Task: estimate the LDA result for ZnCo₄ in I4/m, tetragonal (at p = 8 GPa).
Answer: mean density of states in a window of roughly ±0.2 eV centred on EF 1.288 states/eV per atom, near-EF spin polarization -64.81 % and maximum local spin moment 1.382 Bohr magnetons

Task: estimate the r2SCAN result for Mg5AgAu3 in P63/mcm.
Answer: mean Bader atomic volume of magnesium 6.2 Å^3, mean Bader atomic volume of silver 22.8 Å^3 and mean Bader atomic volume of gold 36.7 Å^3

Task: estimate the GFN1-xTB (tight binding) result for GeSi₂ in P3m1, trigonal ([0001] axis strained uniaxially by +2.4%).
Answer: calculated direct gap Eg,dir 1.031 eV

Task: estimate the r2SCAN result for Pd₂PtTe₃Se₃ in P3m1, trigonal.
Answer: volume 22.8 A^3/atom